cubic Li3Bi (Fm-3m)
functional: rVV10
unit cell volume: 306.2 Å³
number of atoms in the cell: 16

orthorhombic Y2CuGe6 (Amm2)
functional: PET-OMat-S (machine-learned potential)
unit cell volume (Z = 2): 356.4 Å³
volume per atom: 19.80 Å³

Ca2Hg2FeO5 (R3m)
functional: r2SCAN+U
unit cell volume (hexagonal axes): 958.8 Å³
number of formula units Z: 6
volume per atom: 15.98 Å³

monoclinic Lu4Te3S3O (C2)
functional: DFT (PBEsol)
unit cell volume: 520.7 Å³
number of formula units Z: 2